Simulation summary

zinc-blende SnSi by MACE-MPA-0 (machine-learned potential) → volume of the unit cell 218.3 Å³, number of formula units Z 4
Ga₂Sr₃As₄ (C2/c, no. 15) by DFT-r2SCAN → volume of the unit cell 974.9 Å³, number of formula units Z 4